Calculated properties

(001) NiCaN surface (P42/mmc), spin-paired calculation | r²SCAN | E_surf: 1.45 J m⁻²
Np2CeRb3S6 (C2/m) | r2SCAN+rVV10 | electron effective mass along a direction 9° from [100]: 0.43 m₀ | electron m* (∥ b): 0.72 m₀ | effective electron mass at 9° to the ab-plane normal: 0.78 m₀
PtCo3Sc4 (R-3m) | r2SCAN + spin-orbit coupling | spin magnetization: 0.12 T
Sc2O (R-3m) | r2SCAN+rVV10, from the optical spectrum | free-carrier plasma energy: 3.21 eV
CdMgTl2Br6 (R-3) | r2SCAN+rVV10 | V_zz(Tl): 7.61 ×10²¹ V/m² | η_Q(Tl): 0.00 | V_zz(Mg): 0.15 ×10²¹ V/m² | η_Q(Mg): 0.00 | Mg NQCC (absolute value): 0.719 MHz | maximum magnesium nuclear quadrupole resonance (NQR) frequency: 0.216 MHz
Sc2Se3 (Fddd), Br_Se center, Wyckoff position 16e at (0.37, 0.12, 0.12) | HSE06 (remark: further charges may be stable) | (+/0) CTL above the VBM: 1.44 eV | donor ionization energy (+/0): 0.02 eV
MgI2O6 (P21) | r²SCAN (remark: signs depend on the cell's orientation) | second-order non-linear optical coefficient d22: -7.16 pm/V | second-order non-linear optical coefficient d23: -7.14 pm/V | second-order non-linear optical coefficient d16: -6.61 pm/V | second-order non-linear optical coefficient d14: -0.01 pm/V
IrSc2Ge3 (Cm) | r²SCAN | calculated band gap with SOC: 0.00 eV
BaTe2 (I4/mcm) | r2SCAN+rVV10 and r2SCAN | α_e: 1.02 | electron polaron binding energy: 16 meV | electron-polaron mass m_pol: 0.57 m₀ | hole polaron coupling constant (Froehlich alpha): 0.941 | polaronic binding energy of a hole: 15 meV | hole polaron effective mass: 0.48 m₀
SnMn3As (P-4m2) | HSE06 | calculated band gap: 0.00 eV
CuMg4O5 (C2/m) | r2SCAN+U+rVV10 (remark: the magnetic order is undecided) | magnetic moment per atom: 0.10 μ_B/atom
Ga2Ag3Mg2 (Immm) | r²SCAN | volume-normalised absorption cross-section of a small spherical particle in water over 400–700 nm: 12 μm²/μm³ | volume-normalised absorption cross-section of a small spherical particle in water over 700–1350 nm: 2.6 μm²/μm³